Simulation summary

With PBEsol+DMFT, we obtain for the (001) surface of NiTi [P21/m] (4.6 Å film) a Sommerfeld coefficient γ of 4.476 mJ/(mol K²). With PBEsol+DMFT, we obtain for PtPdHgIn [Pmmm] (under 12 GPa pressure) a Sommerfeld coefficient γ of 3.652 mJ/(mol K²). With DFT-r2SCAN, we obtain for Zn-doped AuAl$_{2}$ (Zn on 7/14 Al sites) a (V$_{compound}$ − V$_{elements}$)/V$_{elements}$ of 13.6 %, a Δ$_{f}$H of -0.315 eV/atom and an energy relative to the lowest-energy decomposition products of 0.024 eV/atom. With DFT-r2SCAN, we obtain for La$_{2}$HfPt$_{4}$Si$_{3}$ [P$\bar{4}$m2] an energy above the convex hull of 67 meV atom⁻¹, an E$_{coh}$ per atom of 6.24 eV/atom, a DOS at E$_{F}$ of 0.55 per eV per atom, a bare electronic specific heat coefficient γ of 13.0 mJ/(mol K²), a ρ of 11.36 g/cm3 and a formation energy with SOC of -1.142 eV/atom.